Within diffusion Monte Carlo on cohesion (with LDA's fixed nodes, against r2SCAN+rVV10), Ba3As2P (P-62m) is found to have a DMC correction to the cohesive energy of -0.30 eV atom⁻¹.
Within r2SCAN+rVV10, rhombohedral Bi6AuPd3Sb2 (R-3) is found to have a K0 of 85 GPa.
A nanosheet of monoclinic CdGeBr4 (C2/m) (1L) was studied in HSE12s, where its computed lowest direct bandgap equals 3.940 eV.
Within DFT-r2SCAN, La2RuRh4B4 (Fmmm) is found to have an optical reflectivity R at 450 nm of 47 %, an optical reflectivity R at 550 nm of 54 %, an optical reflectivity R at 633 nm of 55 % and an optical reflectivity R at 650 nm of 55 %.
tetragonal Au6PdCa (P4/mmm) was studied in DFT-r2SCAN, where its electric field gradient Vzz at Ca equals -0.89 ×10²¹ V/m², its EFG asymmetry parameter η at the Ca site equals 0.00, its magnitude of CQ(Ca) equals 0.876 MHz, its highest ν_NQR(Ca) equals 0.188 MHz and its EFG asymmetry parameter η at the Pd site equals 0.00.
Within DFT-r2SCAN, orthorhombic GaMgON (Pca21) is found to have a hull distance of 131 meV atom⁻¹, a cohesive energy Ec of 4.73 eV atom⁻¹ and a density of 4.39 g/cm^3.
Within r2SCAN+U, In3WO7 (P1) is found to have a hull distance of 81 meV atom⁻¹ and a density of 7.94 g/cm^3.
tetragonal Al2SbAs (I-42d) was studied in vdW-DF-cx, where its total magnetic moment per atom equals 0.00 μB per atom.
hexagonal Bi2NaRbCs4 (P-6m2) was studied in r2SCAN+rVV10, where its hull distance equals 27 meV atom⁻¹, its cohesive energy Ec equals 1.78 eV atom⁻¹, its density equals 4.35 g/cm^3 and its formation enthalpy with spin-orbit coupling equals -0.502 eV atom⁻¹.
rhombohedral Sb2S2Se (R-3m) was studied in r2SCAN+D3(BJ), where its lowest zone-center optical phonon frequency (negative if imaginary) equals 55.21 cm^-1.
rhombohedral CuScF6 (R-3m) was studied in DFT-HSE06, where its total magnetic moment per atom equals 0.25 μB per atom.
Within DFT (LDA), monoclinic Al3Ga2PSb2As2 (C2) (remark: doubtful: it includes the strain energy of another functional's geometry) is found to have a heat of formation of -0.29 eV atom⁻¹.